DFT results

formula & space group & case & functional & remark & result \\
\hline
CrZnSn2O6 & R3 & - & SevenNet-l3i5 (machine-learned potential) & - & wavenumber of the lowest-lying optical phonon at the Brillouin zone centre (negative if imaginary) -30.59 cm-1 \\
orthorhombic K$_2$SiP$_2$ & Ibam, #72 & 300 K & r2SCAN+rVV10 & - & Λ$_{median}$ of heat-carrying phonons 13 nm; median group velocity of heat-carrying phonons 3.0 km/s; median lifetime of heat-carrying phonons 4.5 ps \\
Sr3Al2N4 & C2/c & - & r2SCAN & - & ratio of bulk to shear moduli (K/G) 1.76; longitudinal sound velocity 6.27 km/s; transverse wave speed c$_T$ 3.57 km/s; average acoustic velocity 3.96 km/s; Debye temperature T$_D$ 476 K; minimal lattice thermal conductivity (k$_{min}$) 1.2 W/m-K \\
tetragonal CdBeTe$_2$ & I$\bar{4}$2d, #122 & native Cd interstitial (Cd$_\text{i}$) & r2SCAN+rVV10 with HSE06 band edges & - & emission FWHM at 300 K for hole capture in charge state 0 0.26 eV \\
monoclinic Y$_3$Sc$_2$InN$_6$ & C2, #5 & Ca substituting for Y (Ca$_\text{Y}$) (site 1 of 3), 1/9 substitution & PET-MAD-S 1.6 (machine-learned potential) & - & substitution energy E$_{sub}$ 2.06 eV \\
tetragonal Ag$_2$AlGeS$_4$ & I$\bar{4}$, #82 & - & r2SCAN & - & E above hull 114 meV/atom; cohesive energy per atom 3.62 eV per atom; ρ$_{calc}$ 4.11 g/cm³ \\
CaSc4Pd5 & P4/mmm & - & r2SCAN & - & ΔE$_f$ -0.88 eV per atom \\
tetragonal YNi$_4$In$_6$ & I$\bar{4}$2m, #121 & - & r2SCAN & - & ħω_p (intraband, unscreened) 2.42 eV; minimum Drude plasma frequency over polarization directions 2.26 eV; energy of the lowest plasmon mode 12.22 eV; fraction of incident sunlight absorbed by an opaque specimen 44 %; visible light transmission (VLT) through a 10 nm film 15 %; width of the energy range where the principal components of Re ε differ in sign 0.00 eV \\
walstromite (BaCa$_2$Si$_3$O$_9$) & - & 300 K & r2SCAN & - & lattice thermal conductivity κ$_L$ in the a direction 2.7 W/m-K; κ$_L$,b 2.3 W/m-K; κ$_L$,c 2.2 W/m-K \\
rhombohedral LiCuSb$_2$Te$_4$ & R3m, #160 & - & r2SCAN & - & ΔE$_f$ -0.28 eV per atom \\
orthorhombic BaZnF$_4$ (barium zinc fluoride) & Cmc2$_1$, #36 & missing Ba atom (v$_\text{Ba}$) & r2SCAN with HSE06 band edges & further charges may be stable & full width at half maximum of the emission band at 300 K for electron capture at charge -1 0.83 eV \\
monoclinic GdInCl$_6$ & C2/c, #15 & - & HSE06+D3(BJ) & - & maximum site-projected spin moment 6.854 μ_B \\
alpha-RhBi$_2$ & - & - & r2SCAN+rVV10 & - & shear modulus of elasticity 46 GPa; modulus of elasticity in tension 120 GPa \\
monoclinic Cu$_3$SnSe$_3$S & Cm, #8 & - & r2SCAN & - & DOS at the Fermi level 0.48 per eV per atom \\
tetragonal LaCu$_2$GaSi & I4mm, #107 & - & r2SCAN & - & plasma frequency ω$_p$ 5.48 eV; square root of the mean-square Fermi velocity 7.44 ×10⁵ m/s; λ × ρ$_0$ 12.8 ×10⁻¹⁶ Ω m²; ħω_p,min 5.14 eV; largest intraband plasma frequency 6.09 eV; electrical resistivity times electron mean free path (ρ·λ) for transport along the best axis 11.1 ×10⁻¹⁶ Ω m² \\
B8 aluminum arsenide & - & 2p3/2 core orbital of aluminum & HSE06 & - & core-level binding energy referenced to the Fermi level 73.32 eV \\